Simulation summary

SrCu2GeSe4 (Ama2), at 300 K
functional: r2SCAN
upper cut-off frequency enclosing 50% of the integrated spectral thermal conductivity κ(ω) for 100 nm grains: 36 1/cm
upper cut-off frequency enclosing 90% of the integrated spectral thermal conductivity κ(ω) for 100 nm grains: 74 1/cm

Dy₅B₂C₅ (P4/ncc, #130)
functional: r2SCAN
nearest-neighbour bond length d(B–C): 1.46 Å
nearest-neighbour bond length d(Dy–C): 2.41 Å

BaAgZn2 (Pmmn)
functional: r2SCAN
spectral extent of optical hyperbolicity: 0.00 eV
mean imaginary part of the interband dielectric function from 800 to 2500 nm: 27

Ta₄Fe₅Zn (P4/mmm, #123)
functional: r2SCAN
calculated VBM–CBM gap: 0.00 eV